{"compound": "Al2Hf2Sc", "space_group": "P4/mbm, no. 127", "method": "r2SCAN", "nearest-neighbour Al–Al distance [Å]": 2.63, "nearest-neighbour Hf–Al distance [Å]": 2.79, "nearest-neighbour Sc–Al distance [Å]": 3.06}
{"compound": "FeSi-type RhSn", "method": "r2SCAN", "nearest-neighbour Rh–Sn distance [Å]": 2.69}
{"compound": "C3H3IO2", "space_group": "Cmce, no. 64", "method": "r2SCAN+rVV10", "nearest-neighbour H–O distance [Å]": 1.01, "nearest-neighbour C–H distance [Å]": 1.08, "nearest-neighbour C–O distance [Å]": 1.24, "nearest-neighbour C–I distance [Å]": 2.07}
{"compound": "GeIr2Ti", "space_group": "I4/mmm, no. 139", "method": "r2SCAN", "nearest-neighbour Ir–Ge distance [Å]": 2.70, "nearest-neighbour Ir–Ti distance [Å]": 2.70}
{"compound": "SeSnTe", "space_group": "Pmn2_1, no. 31", "method": "r2SCAN+rVV10", "nearest-neighbour Sn–Se distance [Å]": 2.74, "nearest-neighbour Sn–Te distance [Å]": 2.91}
{"compound": "BHf2Pd2Rh4", "space_group": "I4/mmm, no. 139", "method": "r2SCAN", "nearest-neighbour Rh–B distance [Å]": 2.05, "nearest-neighbour Pd–B distance [Å]": 2.07, "nearest-neighbour Hf–Rh distance [Å]": 2.83}
{"compound": "I8In3Rb3Sr", "space_group": "R-3m, no. 166", "method": "r2SCAN+rVV10", "nearest-neighbour Sr–I distance [Å]": 3.29, "nearest-neighbour In–I distance [Å]": 3.48, "nearest-neighbour Rb–I distance [Å]": 3.61}
{"compound": "Au3O6Sc", "space_group": "P-1, no. 2", "method": "r2SCAN", "nearest-neighbour Au–O distance [Å]": 1.97, "nearest-neighbour Sc–O distance [Å]": 2.08}